Computed values

r²SCAN run on Hf9W4Se (space group P63/mmc) finished: N(E_F) = 0.73 per eV per atom
r2SCAN+SOC run on Sr2ScTaS6 (space group No. 14) (remark: The undoped crystal's own electrons and holes change the coefficient by 10 μV/K or more up to 10¹⁸ per cm³ at 900 K, and the second set's often at heavier doping and lower temperature too. Those values hang on the gap, and on giving electrons and holes the same relaxation time. r2SCAN usually makes a gap too narrow. HSE06 gives these bands a gap of 1.62 eV) finished: Seebeck coefficient α at 600 K without doping = -359 uV/K, Seebeck coefficient α at 900 K without doping = -417 uV/K
r2SCAN+rVV10 shifted to the HSE06 gap run on C21H15NS (space group No. 2) finished: direct absorption onset at α = 1 μm⁻¹ = 2.95 eV, calculated optical absorption onset relative to E_g = 0.06 eV, direct absorption onset at α = 10 μm⁻¹ = 3.00 eV, α at 589 nm (direct transitions only) = 0.00 per μm, ideal solar conversion efficiency of a 0.5 micron thick PV cell without phonon-assisted absorption = 5.0 %
r²SCAN run on (10-12) MnFe6Ge2 surface (space group No. 164) finished: workfunction = 3.8 eV